First-principles data

NiAs-type MgSe | DFT-LDA | energy difference ΔE with respect to the zincblende phase -48.82 meV per atom
WRh₃ in contact with AlGaN₂(0001) | r2SCAN with HSE06 band edges (remark: this method failed its lab check) | barrier height ΦBn 2.38 eV | barrier height ΦBp 1.80 eV
2H-NbS₂ | HSE06+D3(BJ) | wavenumber of the lowest-lying optical phonon at the Brillouin zone centre (negative if imaginary) 44.90 1/cm
tetragonal intermetallic La₂MgIr₃Al₄ (space group P-4m2) | r2SCAN meta-GGA | ΔHf -0.75 eV/atom
monoclinic K₂ZrGe₂O₇ (space group C2/c), Al_{Zr} defect | r2SCAN with HSE06 band edges | photoluminescence linewidth at 300 K for recombination of a conduction-band electron with the defect in charge state 0 0.75 eV
monoclinic sodium aluminum chromium sulfide (Na₃AlCr₂S₆) (space group C2/m) | r2SCAN meta-GGA | ΔHf -1.31 eV/atom
Cs4Ag3CuF12 (space group Im-3m) | r2SCAN+U | V/N 16.9 Å³/atom
monoclinic silver magnesium zinc fluoride (AgMgZnF₆) (space group C2/c) | r2SCAN meta-GGA | bulk elastic modulus 74 GPa
monoclinic BaIn₂TeSe₃ (space group C2), under biaxial strain of -1% in the (100) plane | r2SCAN meta-GGA | longest Ba–neighbour distance in the first coordination sphere 3.572 Å | strain along the (100) plane normal 0.622 %
Heusler FeCo2Sn (space group Fm-3m) | DFT-LDA | wavenumber of the lowest-lying optical phonon at the Brillouin zone centre (negative if imaginary) 178.0 1/cm
orthorhombic lead zirconium titanium oxide (Pb₅ZrTi₄O₁₅) (space group Cmm2) | r2SCAN meta-GGA | strongest infrared line wavenumber 227 1/cm | IIR of the strongest band 6586 km/mol | summed IR intensity ΣI_IR 36629 km/mol | maximum polar-mode LO frequency ωLO 835 1/cm
tetragonal Cd₅OS₄ (space group I-4m2) | r2SCAN meta-GGA | maximum polar-mode LO frequency ωLO 395 1/cm
tetragonal Rb₂PtI₄Br₂ (space group I4/mmm) | r2SCAN+SOC | valence-band spin splitting 0.00 meV | valence-band spin-splitting constant 0.00 eV Å | conduction-electron spin splitting 0.00 meV | spin-splitting strength α in the conduction band 0.00 eV Å
hexagonal intermetallic RhPtSn (space group P6₃/mmc) | r2SCAN meta-GGA | closest Rh–Sn contact distance 2.59 Å | nearest-neighbour Pt–Pt distance 2.81 Å
Na2Li2ZrS4 (space group C2/m) | r2SCAN meta-GGA | V/N 20.9 Å³/atom
tetragonal intermetallic NiPtCu (space group I4mm) | r2SCAN meta-GGA | computed energy gap 0.00 eV
rhombohedral Al₂O₃(01-12) grown on MgTa₂O₆(101) | r2SCAN+rVV10 | interfacial work of separation 1.65 J m-2 | closest atomic contact across the interface 1.77 Å | interface dipole potential step ΔV -1.30 eV
monoclinic NdSbO₄ (space group P2₁/c) | r2SCAN meta-GGA | modulus of rigidity (G) 37.9 GPa | elastic modulus 105 GPa | lateral contraction ratio ν 0.39 | calculated density 6.85 g/cm3 | bulk modulus −V(∂P/∂V) 154 GPa | universal anisotropy index A^U 36
K3LiNp2S6 (space group C2/m) | r2SCAN+rVV10 | normalized first moment of the occupied S 3p projected density of states about the VBM -1.86 eV
β-AlGaO₃/β-Ga₂O₃ heterojunction (substrate: β-Ga₂O₃(010)) | a dielectric-dependent hybrid+SOC (remark: this method failed a lab check: barrier for holes) | VBO (first layer − the second layer) -0.017 eV
monoclinic titanium carbide (Ti₁₀C₉) (space group C2/c) | r2SCAN meta-GGA | closest Ti–C contact distance 2.04 Å
tetragonal intermetallic Cu₂Au₆Al (space group P4₂/mnm) | r2SCAN meta-GGA | reflectivity at 450 nm 51 % | reflectivity at 550 nm 63 % | reflectivity at 633 nm 81 % | reflectivity at 650 nm 83 %
monoclinic W₂Se₃Te (space group P2/m), Sb_{Te} defect, substitution level 1/4 | r2SCAN+D3(BJ) | a-axis length 5.800 Å | b-axis length 3.348 Å | c-axis lattice parameter 13.42 Å | average of the 3 shortest interatomic distances from the doping site 2.756 Å | relative change in volume per atom -0.312 %
monoclinic lutetium bismuth oxide (LuBiO₃) (space group C2/c), electrons | HSE06+SOC | peak τ-scaled power factor σS²/τ at 300 K 4.9 ×10¹⁰ W/(m K² s) | peak τ-scaled power factor σS²/τ at 600 K 14 ×10¹⁰ W/(m K² s) | peak τ-scaled power factor σS²/τ at 900 K 24 ×10¹⁰ W/(m K² s)